Simulation summary

r2SCAN+rVV10 gives TlBi2Cl7 [P-1] an isochoric heat capacity (50 K) of 118 J/(mol K), an isochoric heat capacity (100 K) of 186 J/(mol K), an isochoric heat capacity (200 K) of 229 J/(mol K), an isochoric heat capacity (298 K) of 240 J/(mol K), an isochoric heat capacity (600 K) of 247 J/(mol K) and an isochoric heat capacity (1000 K) of 249 J/(mol K).

r2SCAN predicts that CdBeO2 [Pna21] has an isochoric heat capacity (50 K) of 13.2 J/(mol K), an isochoric heat capacity (100 K) of 26.4 J/(mol K), an isochoric heat capacity (200 K) of 51.6 J/(mol K), an isochoric heat capacity (298 K) of 69.6 J/(mol K), an isochoric heat capacity (600 K) of 90.0 J/(mol K) and an isochoric heat capacity (1000 K) of 96.0 J/(mol K).

r2SCAN predicts that K4CaNp3O12 [Im-3m] has an isochoric heat capacity (50 K) of 104 J/(mol K), an isochoric heat capacity (100 K) of 236 J/(mol K), an isochoric heat capacity (200 K) of 368 J/(mol K), an isochoric heat capacity (298 K) of 424 J/(mol K), an isochoric heat capacity (600 K) of 476 J/(mol K) and an isochoric heat capacity (1000 K) of 490 J/(mol K).

r2SCAN gives wurtz-kesterite Li₂ZnGeSe₄ an isochoric heat capacity (50 K) of 60.0 J/(mol K), an isochoric heat capacity (100 K) of 113.6 J/(mol K), an isochoric heat capacity (200 K) of 165.6 J/(mol K), an isochoric heat capacity (298 K) of 182.4 J/(mol K), an isochoric heat capacity (600 K) of 195.2 J/(mol K) and an isochoric heat capacity (1000 K) of 197.6 J/(mol K).

r2SCAN gives CuFe₂Rh₃S₈ [R3m, #160] an isochoric heat capacity (50 K) of 53 J/(mol K), an isochoric heat capacity (100 K) of 154 J/(mol K), an isochoric heat capacity (200 K) of 269 J/(mol K), an isochoric heat capacity (298 K) of 308 J/(mol K), an isochoric heat capacity (600 K) of 339 J/(mol K) and an isochoric heat capacity (1000 K) of 346 J/(mol K).

r2SCAN+U predicts that Ba₃Fe₂TiO₉ [P6₃mc, #186] has an isochoric heat capacity (50 K) of 51 J/(mol K), an isochoric heat capacity (100 K) of 136 J/(mol K), an isochoric heat capacity (200 K) of 252 J/(mol K), an isochoric heat capacity (298 K) of 306 J/(mol K), an isochoric heat capacity (600 K) of 354 J/(mol K) and an isochoric heat capacity (1000 K) of 366 J/(mol K).

r2SCAN predicts that ErMoO₄F [P2₁/c, #14] has an isochoric heat capacity (50 K) of 25.9 J/(mol K), an isochoric heat capacity (100 K) of 64.4 J/(mol K), an isochoric heat capacity (200 K) of 110.6 J/(mol K), an isochoric heat capacity (298 K) of 133.0 J/(mol K), an isochoric heat capacity (600 K) of 160.3 J/(mol K) and an isochoric heat capacity (1000 K) of 168.7 J/(mol K).

r2SCAN+rVV10 predicts that ZnBeTe₂ [Pmc2₁, #26] has an isochoric heat capacity (50 K) of 32.8 J/(mol K), an isochoric heat capacity (100 K) of 58.8 J/(mol K), an isochoric heat capacity (200 K) of 81.2 J/(mol K), an isochoric heat capacity (298 K) of 90.0 J/(mol K), an isochoric heat capacity (600 K) of 96.8 J/(mol K) and an isochoric heat capacity (1000 K) of 98.8 J/(mol K).

r2SCAN gives Nb₃Se₄ [P6₃/m, #176] an isochoric heat capacity (50 K) of 40.6 J/(mol K), an isochoric heat capacity (100 K) of 103.6 J/(mol K), an isochoric heat capacity (200 K) of 150.5 J/(mol K), an isochoric heat capacity (298 K) of 163.1 J/(mol K), an isochoric heat capacity (600 K) of 171.5 J/(mol K) and an isochoric heat capacity (1000 K) of 173.6 J/(mol K).

r2SCAN+rVV10 gives MgGa₂Se₂S₂ [R3̄m, #166] an isochoric heat capacity (50 K) of 41.3 J/(mol K), an isochoric heat capacity (100 K) of 95.9 J/(mol K), an isochoric heat capacity (200 K) of 144.2 J/(mol K), an isochoric heat capacity (298 K) of 158.9 J/(mol K), an isochoric heat capacity (600 K) of 170.8 J/(mol K) and an isochoric heat capacity (1000 K) of 172.9 J/(mol K).

r2SCAN+U gives Bi2NiPtO6 [R3] an isochoric heat capacity (50 K) of 44 J/(mol K), an isochoric heat capacity (100 K) of 96 J/(mol K), an isochoric heat capacity (200 K) of 168 J/(mol K), an isochoric heat capacity (298 K) of 203 J/(mol K), an isochoric heat capacity (600 K) of 236 J/(mol K) and an isochoric heat capacity (1000 K) of 244 J/(mol K).

r2SCAN gives Na₃RhCl₆ [P3̄1c, #163] an isochoric heat capacity (50 K) of 71 J/(mol K), an isochoric heat capacity (100 K) of 154 J/(mol K), an isochoric heat capacity (200 K) of 216 J/(mol K), an isochoric heat capacity (298 K) of 233 J/(mol K), an isochoric heat capacity (600 K) of 245 J/(mol K) and an isochoric heat capacity (1000 K) of 248 J/(mol K).

r2SCAN gives Hg₃(AsO₄)Br [P2₁3, #198] an isochoric heat capacity (50 K) of 78.3 J/(mol K), an isochoric heat capacity (100 K) of 123.3 J/(mol K), an isochoric heat capacity (200 K) of 166.5 J/(mol K), an isochoric heat capacity (298 K) of 188.1 J/(mol K), an isochoric heat capacity (600 K) of 212.4 J/(mol K) and an isochoric heat capacity (1000 K) of 219.6 J/(mol K).

r2SCAN+rVV10 gives orthorhombic Bi₂Se₃ an isochoric heat capacity (50 K) of 65.0 J/(mol K), an isochoric heat capacity (100 K) of 101.5 J/(mol K), an isochoric heat capacity (200 K) of 118.0 J/(mol K), an isochoric heat capacity (298 K) of 121.5 J/(mol K), an isochoric heat capacity (600 K) of 124.0 J/(mol K) and an isochoric heat capacity (1000 K) of 124.5 J/(mol K). When Bi2Se3 (R-3m) is measured, the heat capacity is 124.3 J/(mol K) (298 K).

r2SCAN gives Ag₂GaSbS₄ [Pmn2₁, #31] an isochoric heat capacity (50 K) of 73.6 J/(mol K), an isochoric heat capacity (100 K) of 125.6 J/(mol K), an isochoric heat capacity (200 K) of 171.2 J/(mol K), an isochoric heat capacity (298 K) of 185.6 J/(mol K), an isochoric heat capacity (600 K) of 196.0 J/(mol K) and an isochoric heat capacity (1000 K) of 198.4 J/(mol K).

r2SCAN+U predicts that BaCrP₂O₇ [P1̄, #2] has an isochoric heat capacity (50 K) of 37 J/(mol K), an isochoric heat capacity (100 K) of 84 J/(mol K), an isochoric heat capacity (200 K) of 145 J/(mol K), an isochoric heat capacity (298 K) of 184 J/(mol K), an isochoric heat capacity (600 K) of 239 J/(mol K) and an isochoric heat capacity (1000 K) of 260 J/(mol K).

r2SCAN gives MgHgO2 [R-3m] an isochoric heat capacity (50 K) of 17.6 J/(mol K), an isochoric heat capacity (100 K) of 36.0 J/(mol K), an isochoric heat capacity (200 K) of 64.8 J/(mol K), an isochoric heat capacity (298 K) of 79.6 J/(mol K), an isochoric heat capacity (600 K) of 93.6 J/(mol K) and an isochoric heat capacity (1000 K) of 97.6 J/(mol K).

r2SCAN predicts that Ba₂Zr₇O₁₆ [R3̄, #148] has an isochoric heat capacity (50 K) of 62 J/(mol K), an isochoric heat capacity (100 K) of 192 J/(mol K), an isochoric heat capacity (200 K) of 390 J/(mol K), an isochoric heat capacity (298 K) of 488 J/(mol K), an isochoric heat capacity (600 K) of 582 J/(mol K) and an isochoric heat capacity (1000 K) of 608 J/(mol K).

r2SCAN+U+rVV10 gives Tl₂VBr₂Cl₄ [C2/m, #12] an isochoric heat capacity (50 K) of 109.8 J/(mol K), an isochoric heat capacity (100 K) of 164.7 J/(mol K), an isochoric heat capacity (200 K) of 203.4 J/(mol K), an isochoric heat capacity (298 K) of 214.2 J/(mol K), an isochoric heat capacity (600 K) of 221.4 J/(mol K) and an isochoric heat capacity (1000 K) of 223.2 J/(mol K).

r2SCAN predicts that antifluorite Mg₂Ge [Fm3̄m, #225] has an isochoric heat capacity (50 K) of 13.8 J/(mol K), an isochoric heat capacity (100 K) of 40.8 J/(mol K), an isochoric heat capacity (200 K) of 63.0 J/(mol K), an isochoric heat capacity (298 K) of 69.0 J/(mol K), an isochoric heat capacity (600 K) of 73.2 J/(mol K) and an isochoric heat capacity (1000 K) of 74.4 J/(mol K). Experimentally, it has a heat capacity of 16.62 cal/(mol K) (298 K).

r2SCAN+rVV10 gives HgZnSe2 [Pna21] an isochoric heat capacity (50 K) of 43.2 J/(mol K), an isochoric heat capacity (100 K) of 73.2 J/(mol K), an isochoric heat capacity (200 K) of 91.2 J/(mol K), an isochoric heat capacity (298 K) of 95.6 J/(mol K), an isochoric heat capacity (600 K) of 98.8 J/(mol K) and an isochoric heat capacity (1000 K) of 99.6 J/(mol K).

r2SCAN predicts that MgZn₃(CO₃)₄ [R3̄, #148] has an isochoric heat capacity (50 K) of 36 J/(mol K), an isochoric heat capacity (100 K) of 126 J/(mol K), an isochoric heat capacity (200 K) of 242 J/(mol K), an isochoric heat capacity (298 K) of 306 J/(mol K), an isochoric heat capacity (600 K) of 410 J/(mol K) and an isochoric heat capacity (1000 K) of 460 J/(mol K).

r2SCAN predicts that KCrSnS₄ [Pm, #6] has an isochoric heat capacity (50 K) of 36.4 J/(mol K), an isochoric heat capacity (100 K) of 89.6 J/(mol K), an isochoric heat capacity (200 K) of 142.1 J/(mol K), an isochoric heat capacity (298 K) of 158.2 J/(mol K), an isochoric heat capacity (600 K) of 170.1 J/(mol K) and an isochoric heat capacity (1000 K) of 172.9 J/(mol K).

r2SCAN+U predicts that Ca₃CoScO₆ [R3̄c, #167] has an isochoric heat capacity (50 K) of 15 J/(mol K), an isochoric heat capacity (100 K) of 74 J/(mol K), an isochoric heat capacity (200 K) of 167 J/(mol K), an isochoric heat capacity (298 K) of 213 J/(mol K), an isochoric heat capacity (600 K) of 256 J/(mol K) and an isochoric heat capacity (1000 K) of 267 J/(mol K).